Simulation summary

Mg2AsI [P3m1]; PW91; volume of the unit cell 111.6 Å³; number of formula units Z 1; volume per atom 27.89 Å³
hafnium nickel silicide HfNi2Si2 [No. 139]; HISS+SOC; unit-cell volume (Z = 2) 131.9 Å³
Al2PAs [No. 115]; LDA; unit cell volume 85.56 Å³; number of formula units Z 1; volume per atom 21.39 Å³
Ta-Fe compound Ta4Fe3 [No. 191]; r2SCAN; volume of the unit cell 104.9 Å³; number of atoms in the cell 7; volume per atom 14.98 Å³
ordered In0.25Ga0.25Al0.5Sb [No. 8]; PBE; unit-cell volume (16 atoms) 506.5 Å³
Fe-Pt-Co-Ni compound Fe2PtCo5Ni [No. 8]; PBEsol; unit cell volume 201.1 Å³; number of atoms in the cell 18
Ti-Ni-Ga compound TiNi4Ga [No. 65]; BEEF-vdW; unit cell volume (Z = 2) 156.0 Å³
ZrN [P63/mmc]; PET-OMat-S (machine-learned potential); cell volume 48.60 Å³; number of atoms in the cell 4
In2AlN3 [I-4m2]; r2SCAN; volume of the conventional unit cell 164.3 Å³; number of formula units Z 2
potassium tantalum fluoride KTaF6 [No. 166]; PET-MAD-S 1.6+D3(BJ) (machine-learned potential); unit cell volume (hexagonal axes, Z = 3) 359.2 Å³
cesium cobalt zirconium selenide CsCoZrSe3 [No. 11]; r2SCAN+rVV10; unit-cell volume 326.0 Å³; number of formula units Z 2; volume per atom 27.17 Å³
GaZn2SbN4 [No. 7]; r2SCAN+rVV10; cell volume V (16 atoms) 197.6 Å³; volume per atom 12.35 Å³
cadmium aluminum oxide CdAlO2 [No. 166]; r2SCAN+U; volume of the unit cell (hexagonal axes) 141.2 Å³; number of formula units Z 3; volume per atom 11.77 Å³
Ce-Cd compound CeCd3 [No. 225]; r2SCAN; cell volume V 389.0 Å³; number of atoms in the cell 16
manganese iron carbide Mn5FeC2 [No. 31]; r2SCAN; unit cell volume (16 atoms) 142.2 Å³
zinc-blende SrO [F-43m]; AFQMC; volume of the unit cell (8 atoms) 174.1 Å³
palladium zinc nitride PdZn3N [No. 221]; SevenNet-l3i5 (machine-learned potential); unit-cell volume (5 atoms) 68.24 Å³
Ga6SbAs5 [No. 8]; r2SCAN0; conventional cell volume (24 atoms) 567.3 Å³
Nb-Mo-Ru-Co compound NbMoRuCo [No. 216]; PBEsol; volume of the conventional unit cell (Z = 4) 224.6 Å³
TlSe-type InGaSe2 [I4/mcm]; PET-OMAD-S (machine-learned potential); volume of the unit cell 393.7 Å³; number of formula units Z 4; volume per atom 24.61 Å³
Sr2AsI2 [No. 12]; r2SCAN+rVV10; volume of the conventional unit cell (20 atoms) 737.2 Å³
rubidium indium selenide RbInSe [No. 11]; SOGGA; cell volume V (6 atoms) 195.2 Å³
CuAgAsO4 [No. 82]; SevenNet-0 (machine-learned potential); unit cell volume (Z = 2) 204.1 Å³
MnHg2S3 [I-4m2]; PET-OMat-S+D3(BJ) (machine-learned potential); unit cell volume 290.1 Å³; number of atoms in the cell 12